Simulation summary

AgBS2 in I-42d, (102) surface, ending in S over Ag2B2S2; r²SCAN; occupied surface-state energy referenced to the valence band top: 0.18 eV; depth of empty surface states below the conduction band minimum: 0.67 eV; mean of the two principal surface stresses (tension positive): 0.8 N/m
gadolinium pyrosilicate (Gd2Si2O7) in #14, (001)-oriented surface, top layer O, then O and GdO2; r²SCAN; occupied surface-state energy referenced to the valence band top: 0.26 eV; depth of empty surface states below the conduction band minimum: 0.21 eV; mean of the two principal surface stresses (tension positive): 0.5 N/m
goethite (ferric oxyhydroxide) in #62, (001)-oriented surface, top layer H, then half a plane of O, half a plane of O and Fe; r2SCAN+U; occupied surface-state energy referenced to the valence band top: 1.53 eV; depth of empty surface states below the conduction band minimum: 0.16 eV; mean of the two principal surface stresses (tension positive): 0.0 N/m
K3NdV2O8(10-1) slab in #11, top layer KO3, then KV; r²SCAN (remark: 4f levels left out); occupied surface-state energy referenced to the valence band top: 0.17 eV; mean of the two principal surface stresses (tension positive): 0.7 N/m
LaNiO2(O2) in #2, (110)-oriented surface, top layer O, then O and LaNi; r2SCAN+U; occupied surface-state energy referenced to the valence band top: 0.21 eV; mean of the two principal surface stresses (tension positive): 0.9 N/m
calcium pyroborate (Ca2B2O5) in #14, (001)-oriented surface, top layer O, then Ca; r²SCAN; occupied surface-state energy referenced to the valence band top: 0.37 eV; depth of empty surface states below the conduction band minimum: 0.17 eV; mean of the two principal surface stresses (tension positive): 0.9 N/m
NiAu2F8(011) slab in #14, top layer F, then F, Au, F and F; r2SCAN+U; occupied surface-state energy referenced to the valence band top: 1.05 eV; mean of the two principal surface stresses (tension positive): 0.1 N/m
SrNiF6(11-20) slab in #166, top layer 2 F, then SrNiF2; r2SCAN+U; occupied surface-state energy referenced to the valence band top: 0.13 eV; mean of the two principal surface stresses (tension positive): 0.9 N/m